compound; symmetry; case; functional; remark; result
In4GaAsBi4; Imm2; -; PET-OMat-S (machine-learned potential); "metallic, and in good metals electrons carry most of the heat; the lattice part leaves out scattering by electrons, so may be too high"; "lowest optical phonon frequency at Γ (imaginary shown as negative) 14.28 cm-1; directionally averaged lattice thermal conductivity κ_L at 300 K 2.827 W/mK; average lattice thermal conductivity of the isotopically pure crystal at 300 K 2.830 W/mK"
As2Au4Sr; R-3m; -; DFT (PBEsol); -; lowest optical phonon frequency at Γ (imaginary shown as negative) -42.76 cm-1
RuTaW; Amm2; -; DFT (PBEsol); -; "lowest optical phonon frequency at Γ (imaginary shown as negative) 93.73 cm-1; electron-phonon mass enhancement parameter λ 1.087; electron mean free path λ (300 K) 2.328 nm"
O8TiZr3; P-43m; biaxial ε_∥ = -0.8%, (001) plane; DFT (PBEsol); -; "lowest optical phonon frequency at Γ (imaginary shown as negative) 141.4 cm-1; ⟨ε_∞⟩ 5.852; directionally averaged long-wavelength refractive index 2.419; n_e − n_o -0.003"
ZrNi2Si2; I4/mmm; on the lattice of TaNi2Si2; HSE06 hybrid DFT; -; lowest optical phonon frequency at Γ (imaginary shown as negative) 179.5 cm-1
LaMgP2Pt2; P-3m1; -; PET-OMat-S (machine-learned potential); -; lowest optical phonon frequency at Γ (imaginary shown as negative) 55.63 cm-1
SO3; P21/c; +0.75% biaxial strain in the (001) plane; HSE06+D3(BJ); -; lowest optical phonon frequency at Γ (imaginary shown as negative) 40.97 cm-1
NiSiSr; P4/nmm; biaxial ε_∥ = -1%, (001) plane; DFT (PBEsol); -; lowest optical phonon frequency at Γ (imaginary shown as negative) 87.65 cm-1
Ni2PdSn; P4/mmm; -; HSE06 hybrid DFT; -; lowest optical phonon frequency at Γ (imaginary shown as negative) 111.7 cm-1
CNH6F; R3m; +1.5% biaxial strain in the (0001) plane, other dimensions held; rVV10; -; lowest optical phonon frequency at Γ (imaginary shown as negative) 132.0 cm-1
GaS; Fmm2; -; DFT-LDA; -; lowest optical phonon frequency at Γ (imaginary shown as negative) 68.29 cm-1
CdPb6Te7; I4/mmm; -; DFT (PBEsol); -; lowest optical phonon frequency at Γ (imaginary shown as negative) -41.90 cm-1